First-principles data

r2SCAN+U predicts that CaLa₃Co₂O₈ (#8) has a net magnetic moment of 0.00 μB per formula unit.